First-principles data

Al2Ge2O7 [C2/c]; Boltzmann equation in r2SCAN; fractional contribution of intermode tunnelling to κ$_{ph}$ at room temperature from the phonon Boltzmann equation in r2SCAN 4.60 %; ratio of maximum to minimum directional lattice thermal conductivity at room temperature from the Boltzmann transport equation with the r2SCAN functional 1.07; minimum over directions of the r2SCAN lattice thermal conductivity (LTC) at room temperature 11.63 W/mK; mean phonon Γ/ω at room temperature (r2SCAN BTE) 1.26 %; average lattice thermal conductivity at room temperature from the Boltzmann transport equation with r2SCAN 12.09 W/mK
γ-InSe [R3m]; Boltzmann equation in r2SCAN+rVV10; fractional contribution of intermode tunnelling to κ$_{ph}$ at room temperature from the phonon Boltzmann equation in r2SCAN 0.41 %; ratio of maximum to minimum directional lattice thermal conductivity at room temperature from the Boltzmann transport equation with the r2SCAN functional 7.07; r2SCAN BTE phonon thermal conductivity κ$_{ph}$ in the direction of poorest heat conduction at room temperature 1.62 W/mK; mean phonon Γ/ω at room temperature (r2SCAN BTE) 0.90 %; average lattice thermal conductivity at room temperature (r2SCAN+rVV10) 8.17 W/mK; vs lab value: thermal conductivity 0.76 W/(m K) (γ, along c)
SnWO4 [Pnna]; Boltzmann equation in r2SCAN; fractional contribution of intermode tunnelling to κ$_{ph}$ at room temperature from the phonon Boltzmann equation in r2SCAN 34.14 %; ratio of maximum to minimum directional lattice thermal conductivity at room temperature from the Boltzmann transport equation with the r2SCAN functional 1.19; r2SCAN BTE phonon thermal conductivity κ$_{ph}$ in the direction of poorest heat conduction at room temperature 1.52 W/mK; mean phonon Γ/ω at room temperature (r2SCAN BTE) 6.88 %; κ$_{l}$,avg at room temperature (r²SCAN) 1.7 W/mK
chalcopyrite CuAlTe$_{2}$; Boltzmann equation in r2SCAN; fractional contribution of intermode tunnelling to κ$_{ph}$ at room temperature from the phonon Boltzmann equation in r2SCAN 1.13 %; ratio of maximum to minimum directional lattice thermal conductivity at room temperature from the Boltzmann transport equation with the r2SCAN functional 1.01; r2SCAN BTE phonon thermal conductivity κ$_{ph}$ in the direction of poorest heat conduction at room temperature 9.70 W/mK; mean phonon Γ/ω at room temperature (r2SCAN BTE) 1.03 %; κ$_{l}$,avg at room temperature (r²SCAN) 9.77 W/mK; vs lab value: thermal conductivity 0.032 W/(cm K), or 3.2 W/(m K) (chalcopyrite)
brannerite-type ThTi$_{2}$O$_{6}$; Boltzmann equation in r2SCAN; fractional contribution of intermode tunnelling to κ$_{ph}$ at room temperature from the phonon Boltzmann equation in r2SCAN 13.84 %; ratio of maximum to minimum directional lattice thermal conductivity at room temperature from the Boltzmann transport equation with the r2SCAN functional 1.79; r2SCAN BTE phonon thermal conductivity κ$_{ph}$ in the direction of poorest heat conduction at room temperature 2.95 W/mK; mean phonon Γ/ω at room temperature (r2SCAN BTE) 6.19 %; κ$_{l}$,avg at room temperature (r²SCAN) 3.99 W/mK
Bi2 S1 Te2 [R-3m]; Boltzmann equation in r2SCAN+rVV10 (remark: relaxed again to a volume 8% larger than its try's); fractional contribution of intermode tunnelling to κ$_{ph}$ at room temperature from the phonon Boltzmann equation in r2SCAN 4.77 %; ratio of maximum to minimum directional lattice thermal conductivity at room temperature from the Boltzmann transport equation with the r2SCAN functional 3.97; r2SCAN BTE phonon thermal conductivity κ$_{ph}$ in the direction of poorest heat conduction at room temperature 0.73 W/mK; mean phonon Γ/ω at room temperature (r2SCAN BTE) 2.74 %; average lattice thermal conductivity at room temperature from the Boltzmann transport equation with r2SCAN 2.16 W/mK
Ruddlesden–Popper Sr$_{3}$Ti$_{2}$O$_{7}$ [I4/mmm]; Boltzmann equation in r2SCAN; fractional contribution of intermode tunnelling to κ$_{ph}$ at room temperature from the phonon Boltzmann equation in r2SCAN 17.42 %; ratio of maximum to minimum directional lattice thermal conductivity at room temperature from the Boltzmann transport equation with the r2SCAN functional 1.95; r2SCAN BTE phonon thermal conductivity κ$_{ph}$ in the direction of poorest heat conduction at room temperature 2.91 W/mK; mean phonon Γ/ω at room temperature (r2SCAN BTE) 4.16 %; κ$_{l}$,avg at room temperature (r²SCAN) 4.76 W/mK
Cd1 Cu2 Ge1 S1 Se3 [Cm]; Boltzmann equation in r2SCAN; fractional contribution of intermode tunnelling to κ$_{ph}$ at room temperature from the phonon Boltzmann equation in r2SCAN 2.61 %; ratio of maximum to minimum directional lattice thermal conductivity at room temperature from the Boltzmann transport equation with the r2SCAN functional 1.23; r2SCAN BTE phonon thermal conductivity κ$_{ph}$ in the direction of poorest heat conduction at room temperature 3.60 W/mK; mean phonon Γ/ω at room temperature (r2SCAN BTE) 3.62 %; average lattice thermal conductivity at room temperature from the Boltzmann transport equation with r2SCAN 3.98 W/mK
As1 B2 P1 [I-42d]; Boltzmann equation in r2SCAN; fractional contribution of intermode tunnelling to κ$_{ph}$ at room temperature from the phonon Boltzmann equation in r2SCAN 0.09 %; ratio of maximum to minimum directional lattice thermal conductivity at room temperature from the Boltzmann transport equation with the r2SCAN functional 1.00; r2SCAN BTE phonon thermal conductivity κ$_{ph}$ in the direction of poorest heat conduction at room temperature 262.76 W/mK; mean phonon Γ/ω at room temperature (r2SCAN BTE) 0.12 %; average lattice thermal conductivity at room temperature from the Boltzmann transport equation with r2SCAN 262.93 W/mK; average lattice thermal conductivity at room temperature for a grain size of 20 nm (r2SCAN) 12.6 W/mK
Mg1 Se4 Zn3 [I-42m]; Boltzmann equation in r2SCAN; fractional contribution of intermode tunnelling to κ$_{ph}$ at room temperature from the phonon Boltzmann equation in r2SCAN 1.03 %; ratio of maximum to minimum directional lattice thermal conductivity at room temperature from the Boltzmann transport equation with the r2SCAN functional 1.00; r2SCAN BTE phonon thermal conductivity κ$_{ph}$ in the direction of poorest heat conduction at room temperature 12.88 W/mK; mean phonon Γ/ω at room temperature (r2SCAN BTE) 0.85 %; average lattice thermal conductivity at room temperature from the Boltzmann transport equation with r2SCAN 12.92 W/mK
Ca4 O9 Ta2 [P-3c1]; Boltzmann equation in r2SCAN; fractional contribution of intermode tunnelling to κ$_{ph}$ at room temperature from the phonon Boltzmann equation in r2SCAN 10.42 %; ratio of maximum to minimum directional lattice thermal conductivity at room temperature from the Boltzmann transport equation with the r2SCAN functional 1.08; r2SCAN BTE phonon thermal conductivity κ$_{ph}$ in the direction of poorest heat conduction at room temperature 4.72 W/mK; mean phonon Γ/ω at room temperature (r2SCAN BTE) 2.04 %; κ$_{l}$,avg at room temperature (r²SCAN) 4.84 W/mK
MgBeSi2P4 [I-4]; Boltzmann equation in r2SCAN; fractional contribution of intermode tunnelling to κ$_{ph}$ at room temperature from the phonon Boltzmann equation in r2SCAN 0.25 %; ratio of maximum to minimum directional lattice thermal conductivity at room temperature from the Boltzmann transport equation with the r2SCAN functional 1.03; r2SCAN BTE phonon thermal conductivity κ$_{ph}$ in the direction of poorest heat conduction at room temperature 35.90 W/mK; mean phonon Γ/ω at room temperature (r2SCAN BTE) 0.41 %; average lattice thermal conductivity at room temperature from the Boltzmann transport equation with r2SCAN 36.26 W/mK
Ag1 F5 Mg2 [Cmcm]; Boltzmann equation in r2SCAN; fractional contribution of intermode tunnelling to κ$_{ph}$ at room temperature from the phonon Boltzmann equation in r2SCAN 17.52 %; ratio of maximum to minimum directional lattice thermal conductivity at room temperature from the Boltzmann transport equation with the r2SCAN functional 1.43; r2SCAN BTE phonon thermal conductivity κ$_{ph}$ in the direction of poorest heat conduction at room temperature 3.13 W/mK; mean phonon Γ/ω at room temperature (r2SCAN BTE) 3.84 %; κ$_{l}$,avg at room temperature (r²SCAN) 3.66 W/mK
P2 Pb2 S6 [P2$_{1}$/c]; Boltzmann equation in r2SCAN+rVV10; fractional contribution of intermode tunnelling to κ$_{ph}$ at room temperature from the phonon Boltzmann equation in r2SCAN 24.90 %; ratio of maximum to minimum directional lattice thermal conductivity at room temperature from the Boltzmann transport equation with the r2SCAN functional 1.17; r2SCAN BTE phonon thermal conductivity κ$_{ph}$ in the direction of poorest heat conduction at room temperature 0.59 W/mK; mean phonon Γ/ω at room temperature (r2SCAN BTE) 4.80 %; average lattice thermal conductivity at room temperature from the Boltzmann transport equation with r2SCAN 0.62 W/mK
InAsS4 [P2/m]; Boltzmann equation in r2SCAN+rVV10; fractional contribution of intermode tunnelling to κ$_{ph}$ at room temperature from the phonon Boltzmann equation in r2SCAN 3.00 %; mean phonon Γ/ω at room temperature (r2SCAN BTE) 4.10 %
Y2GaS [Cmcm]; Boltzmann equation in r2SCAN+rVV10; fractional contribution of intermode tunnelling to κ$_{ph}$ at room temperature from the phonon Boltzmann equation in r2SCAN 1.14 %; mean phonon Γ/ω at room temperature (r2SCAN BTE) 1.16 %
As1 Ru1 Te1 [P2$_{1}$/c]; Boltzmann equation in r2SCAN; fractional contribution of intermode tunnelling to κ$_{ph}$ at room temperature from the phonon Boltzmann equation in r2SCAN 0.46 %; ratio of maximum to minimum directional lattice thermal conductivity at room temperature from the Boltzmann transport equation with the r2SCAN functional 1.18; r2SCAN BTE phonon thermal conductivity κ$_{ph}$ in the direction of poorest heat conduction at room temperature 20.12 W/mK; mean phonon Γ/ω at room temperature (r2SCAN BTE) 0.20 %; κ$_{l}$,avg at room temperature (r²SCAN) 22.23 W/mK